Computed values

Q: What does r2SCAN with spin-orbit coupling give for PdK2Te2 (Immm, No. 71)?
A: The valence-band-edge spin splitting calculated with r²SCAN is 0.000 meV, the αR (VBM, r2SCAN) is 0.00 eV Å, the CBM spin splitting (r2SCAN) is 0.000 meV, the Rashba coupling strength αR at the bottom of the conduction band in r2SCAN is 0.00 eV Å and the valley splitting Δv of the valence band edge at the r²SCAN level is 0.000 meV.

Q: What does r2SCAN with spin-orbit coupling give for Cs2PoO3 (P63, No. 173)?
A: The valence-band-edge spin splitting calculated with r²SCAN is 17 meV, the CBM spin splitting (r2SCAN) is 55 meV and the valley splitting Δv of the valence band edge at the r²SCAN level is 17 meV.

Q: What does r2SCAN with spin-orbit coupling give for Be4GaAsTe4 (Imm2)?
A: The valence-band-edge spin splitting calculated with r²SCAN is 2 meV, the αR (VBM, r2SCAN) is 0.25 eV Å, the single-axis spin fraction at the valence band edge in r²SCAN is 92 %, the r2SCAN overall share of valence-band-edge spins along a single axis is 80 % and the CBM spin splitting (r2SCAN) is 10 meV.

Q: What does r2SCAN with spin-orbit coupling give for ScBi2O4Br (P4/mmm, No. 123)?
A: The valence-band-edge spin splitting calculated with r²SCAN is 0.000 meV, the αR (VBM, r2SCAN) is 0.00 eV Å, the CBM spin splitting (r2SCAN) is 0.000 meV, the Rashba coupling strength αR at the bottom of the conduction band in r2SCAN is 0.00 eV Å and the valley splitting Δv of the valence band edge at the r²SCAN level is 0.000 meV.

Q: What does r2SCAN with spin-orbit coupling give for Bi3MgScLi4 (C2221, No. 20)?
A: The valence-band-edge spin splitting calculated with r²SCAN is 3 meV, the αR (VBM, r2SCAN) is 0.10 eV Å, the single-axis spin fraction at the valence band edge in r²SCAN is 94 %, the r2SCAN overall share of valence-band-edge spins along a single axis is 59 % and the CBM spin splitting (r2SCAN) is 4 meV.

Q: What does r2SCAN with spin-orbit coupling give for BiSCl (Pnma)?
A: The valence-band-edge spin splitting calculated with r²SCAN is 0.000 meV, the αR (VBM, r2SCAN) is 0.00 eV Å, the CBM spin splitting (r2SCAN) is 0.000 meV, the Rashba coupling strength αR at the bottom of the conduction band in r2SCAN is 0.00 eV Å and the valley splitting Δv of the valence band edge at the r²SCAN level is 0.000 meV.

Q: What does r2SCAN with spin-orbit coupling give for Cd3PI3 (Pmm2, No. 25)?
A: The valence-band-edge spin splitting calculated with r²SCAN is 0.000 meV, the αR (VBM, r2SCAN) is 0.02 eV Å, the CBM spin splitting (r2SCAN) is 1 meV, the Rashba coupling strength αR at the bottom of the conduction band in r2SCAN is 0.11 eV Å and the single-axis share of the spin texture at the conduction band minimum in r²SCAN is 60 %.

Q: What does r2SCAN with spin-orbit coupling give for SnRa5SbI3 (Cm, No. 8)?
A: The valence-band-edge spin splitting calculated with r²SCAN is 1 meV, the CBM spin splitting (r2SCAN) is 0.000 meV, the Rashba coupling strength αR at the bottom of the conduction band in r2SCAN is 0.02 eV Å and the valley splitting Δv of the valence band edge at the r²SCAN level is 0.000 meV.